Simulation summary

formula & space group & case & theory & remark & result \\
\hline
PtSnSe & Pca21 & - & r2SCAN & without LO-TO splitting & highest-frequency Γ mode without LO–TO splitting 215 1/cm \\
Ti8N5 & P-4m2 & - & r2SCAN & - & C_abs/V of a small sphere in water (400–700 nm) 18 μm²/μm³; C_abs/V of a small sphere in water (700–1350 nm) 4.8 μm²/μm³ \\
Pd6CoAl2 & Fmmm & (001) biaxial strain, ε = +1% & PET-OMat-S (machine-learned potential) & - & atomic volume 14.6 Å^3/atom \\
CrN2 & P-6m2 & - & r2SCAN & - & largest linear electro-optic coefficient 0.57 pm/V; largest product of the cubed refractive index and the Pockels coefficient 54.3 pm/V; largest electro-optic n³r normalised to the permittivity along the field 2.56 pm/V \\
Rb2Se2 & P-62m & mobile electrons & HSE06 + spin-orbit coupling & - & thermopower at 300 K for a doping level of 1e+18 cm⁻³ -467 uV/K; thermopower at 300 K for a doping level of 1e+19 cm⁻³ -274 uV/K; thermopower at 300 K for a doping level of 1e+20 cm⁻³ -116 uV/K; thermopower at 300 K for a doping level of 1e+21 cm⁻³ -57 uV/K \\
La3Co2In4 & P-6 & - & r2SCAN & - & logarithmic derivative of the magnetic moment with respect to volume 1.75; bulk modulus B 61.3 GPa \\
CuBSe0.219S1.781 & I-42d & chemically disordered alloy & HSE06 & - & calculated band gap including spin-orbit coupling 2.65 eV; calculated bowing parameter b of the energy gap 0.60 eV \\
Sn2Ge3SeTe4 & Cm & neutral point defect Va_Te (site 3 of 4), 30-atom supercell & r2SCAN+rVV10 & - & mean outward NN displacement Δr around the defect -0.185 Å; max. displacement of host atoms 0.413 Å \\
Si(100) covered by CoSi2, with Ga segregation & - & - & r2SCAN with HSE06 band edges & this method failed its lab check & Schottky barrier to the conduction band 0.63 eV; Schottky barrier to the valence band 0.49 eV \\
Zr4SiN2 & Cmcm & - & r2SCAN & - & shear modulus of elasticity 101 GPa; Young's modulus 257 GPa; lateral contraction ratio ν 0.27; calculated density 6.50 g/cm³; bulk modulus B 184 GPa; elastic anisotropy index Aᵁ 0.32 \\
Sm3Ru2Ge4 & C2/m & - & r2SCAN & - & energy below which phonons contribute half of the electrical resistivity at 77 K 12 meV \\
AgZnPO4 & P21/c & electrons & r2SCAN + spin-orbit coupling & - & thermopower at 600 K for a doping level of 1e+18 cm⁻³ -490 uV/K; thermopower at 600 K for a doping level of 1e+19 cm⁻³ -295 uV/K; thermopower at 600 K for a doping level of 1e+20 cm⁻³ -123 uV/K \\
La6CoIn2C & R-3 & - & r2SCAN & - & principal component of the electric field gradient at the carbon site -0.09 ×10²¹ V/m²; electric field gradient asymmetry η at the carbon nucleus 0.00 \\
RhF3 & R-3c & - & r2SCAN + spin-orbit coupling & The undoped crystal's own electrons and holes change the coefficient by 10 μV/K or more up to 10¹⁸ per cm³ at 900 K, and the second set's often at heavier doping and lower temperature too. Those values hang on the gap, and on giving electrons and holes the same relaxation time. r2SCAN usually makes a gap too narrow. HSE06 gives these bands a gap of 3.12 eV & a-axis Seebeck coefficient αa (undoped, T = 900 K) -456 uV/K; undoped c-axis Seebeck coefficient at 900 K -399 uV/K \\
NaNdS2 & R-3m & 600 K & r2SCAN & - & lattice thermal conductivity along the a axis within a single 100 nm grain 1.7 W m⁻¹ K⁻¹; intragranular κ_lat along the b axis (grain size 100 nm) 1.7 W m⁻¹ K⁻¹; phonon thermal conductivity in the c direction inside one 100 nm grain 0.61 W m⁻¹ K⁻¹ \\
PrTaO4 & P2_1/c & 300 K & r2SCAN & - & median group velocity of heat-carrying phonons along the direction of highest thermal conductivity 2.3 km s⁻¹; κ-weighted median phonon lifetime for transport along the most conductive direction 3.6 ps \\